{"formula": "tetragonal intermetallic HfTi2Au", "sg": "P4/mmm", "xc": "MS-B86bl", "unit cell volume (4 atoms) [Å³]": 72.73}
{"formula": "monoclinic Sb4TeSe5", "sg": "P21/m", "xc": "r2SCAN+rVV10", "unit cell volume [Å³]": 576.8, "number of formula units Z": 2}
{"formula": "orthorhombic intermetallic VNi", "sg": "Pmma", "xc": "SevenNet-0 (machine-learned potential)", "unit cell volume (12 atoms) [Å³]": 142.3}
{"formula": "Pt2Ni2GeSi3", "sg": "Pm", "xc": "WC", "unit cell volume [Å³]": 110.9, "number of formula units Z": 1}
{"formula": "orthorhombic copper cobalt oxide CuCo2O3", "sg": "Immm", "xc": "r2SCAN meta-GGA", "unit cell volume (Z = 2) [Å³]": 113.4, "volume per atom [Å³]": 9.450}
{"formula": "LuSc2N3", "sg": "Immm", "xc": "GGA-PBE", "unit cell volume (Z = 2) [Å³]": 146.7}
{"formula": "orthorhombic cobalt nickel silicide CoNiSi2", "sg": "Pmn21", "xc": "SevenNet-l3i5 (machine-learned potential)", "remark": "doubtful: it relaxed to a cell whose proportions differ from the given one's by over 8%", "unit cell volume [Å³]": 94.94, "number of atoms in the cell": 8}
{"formula": "orthorhombic intermetallic Au3Ag", "sg": "Pmm2", "xc": "HSE06 hybrid DFT", "unit cell volume [Å³]": 70.48, "number of atoms in the cell": 4}
{"formula": "hexagonal calcium indium nitride Ca3InN3", "sg": "P63/m", "xc": "r2SCAN meta-GGA", "unit cell volume (Z = 2) [Å³]": 240.7, "volume per atom [Å³]": 17.19}
{"formula": "monoclinic lead tin sulfide Pb5SnS6", "sg": "C2/m", "xc": "r2SCAN+rVV10", "unit cell volume (Z = 2) [Å³]": 621.4}
{"formula": "L21-Ni2TiAl", "xc": "HSE06 hybrid DFT", "unit cell volume (Z = 4) [Å³]": 199.5}
{"formula": "monoclinic SnGeS3", "sg": "P21/c", "xc": "r2SCAN+D4", "unit cell volume (Z = 4) [Å³]": 509.0, "volume per atom [Å³]": 25.45}
{"formula": "tetragonal silver indium niobium oxide Ag2InNbO5", "sg": "P4mm", "xc": "CHGNet 0.3.0 (machine-learned potential)", "unit cell volume [Å³]": 135.5, "number of atoms in the cell": 9, "volume per atom [Å³]": 15.05}
{"formula": "TiSnO4", "sg": "I-4m2", "xc": "optB88-vdW", "unit cell volume [Å³]": 159.3, "number of formula units Z": 2}
{"formula": "CoFe", "sg": "Cmmm", "xc": "EAM (force field)", "unit cell volume (Z = 2) [Å³]": 45.41}
{"formula": "orthorhombic cobalt nickel boride CoNiB", "sg": "Fmmm", "xc": "GGA-PBEsol", "unit cell volume (24 atoms) [Å³]": 202.4, "volume per atom [Å³]": 8.434}